Simulation summary

With DFT-PBEsol, we obtain for the barium osmium fluoride BaOsF6 in #166 (remark: another spin order may be lower) a total spin moment of 2.0 μB/formula unit.
With DFT-PBEsol, we obtain for the cesium manganese bismuth chloride CsMnBiCl6 in #149 a total magnetic moment per formula unit of 5.00 μB.
With DFT-r2SCAN, we obtain for HfAsS in #71 a net magnetic moment of 0.00 μB/formula unit.
Calculations on Ca15Mg6Sb4As2S12 in #12 with r²SCAN+rVV10 yield a magnetic moment of 0.00 μB/formula unit.
Calculations on the vanadium nickel phosphide VNiP in #62 with DFT-r2SCAN yield a magnetic moment of 0.00 μB/formula unit.
Calculations on the calcium nitride Ca3N2 in #12 with DFT-r2SCAN yield a net magnetic moment of 0.00 μB/formula unit.
With DFT-r2SCAN, we obtain for Cs2NaAgH4 in I-4 a magnetic moment of 0.00 μB/formula unit.
With r²SCAN+U, we obtain for the sodium copper zirconium fluoride NaCuZr2F11 in #2 a total spin moment per formula unit of 1.00 μB.